DFT results

Formula; Space group; System; Method; Remark; Result
BaNdGaO4; P212121, #19; -; DFT-r2SCAN; -; "Ga 4p PDOS per atom integrated over occupied states 0.8; occupied Ga 4p band center relative to the valence band maximum -2.71 eV; O 2p PDOS per atom integrated over occupied states 5.0; occupied O 2p band center relative to the valence band maximum -1.46 eV"
CoRuGa2(1 1 0) surface; Fm-3m, #225; -; DFT-r2SCAN; -; H2O adsorption energy ΔE_ads in the molecular state from r2SCAN -0.43 eV
amorphous Hf21.8Ti9.2Nb2O67; -; -; r2SCAN with HSE06's shift; a learned potential made the glass; "calculated Tauc gap 4.383 eV; refractive index at 633 nm 2.189"
ZnCr2Te4; Fd-3m, #227; at 600 K; r2SCAN+rVV10; -; "median heat-carrier MFP 66 nm; median vg of heat-carrying phonons 2.0 km/s; median τ of heat-carrying phonons 28 ps"